DFT results

[r2SCAN meta-GGA] tetragonal Ti5V2FeC8 in I4/mmm: magnetic moment = 0.00 μB/formula unit
[r2SCAN+rVV10] orthorhombic AgAlSe2 in P212121: magnetic moment = 0.00 μB/formula unit
[DFT (PBE)] monoclinic Ba2SbVO6 in Pm (remark: another spin order may be lower): magnetic moment = 0.74 μB/formula unit
[BEEF-vdW] NdIrSi3 in I4mm (remark: other calculations of this phase find no net moment): magnetic moment = 3.27 μB/formula unit
[r2SCAN meta-GGA] orthorhombic Cr5Co6Ru in Cmmm: magnetic moment = 19.64 μB/formula unit
[optPBE-vdW] MnPt in Amm2 (remark: not the ground state): magnetic moment = 4.09 μB/formula unit
[DFT (PBEsol)] orthorhombic MnCoGe: magnetic moment = 3.59 μB/formula unit
[r2SCAN meta-GGA] orthorhombic Th2IrSi3 in Imm2: magnetic moment = 0.00 μB/formula unit
[PBEsol+SOC] trigonal Mo2V2S3Te5 in P3m1 (remark: another spin order may be lower): magnetic moment = 1.49 μB/formula unit
[DFT (PBE)] VTaSi2 in P-6m2 (remark: doubtful; another spin order may be lower): magnetic moment = 0.74 μB/formula unit
[r2SCAN meta-GGA] cubic RaHfO3 in Pm-3m: magnetic moment = 0.00 μB/formula unit
[r2SCAN meta-GGA] tetragonal Pa2NiC2 in I4/mmm: magnetic moment = 0.00 μB/formula unit
[r2SCAN meta-GGA] monoclinic Mn2Pt2Ni7 in C2/m (remark: another spin order may be lower): magnetic moment = 13.51 μB/formula unit
[r2SCAN meta-GGA] tetragonal Ba4AgP in P4/mmm: magnetic moment = 0.02 μB/formula unit
[r2SCAN meta-GGA] tetragonal Y2ScH6 in I4/mmm: magnetic moment = 0.00 μB/formula unit
[r2SCAN+rVV10] monoclinic SrIn2I8 in C2: magnetic moment = 0.00 μB/formula unit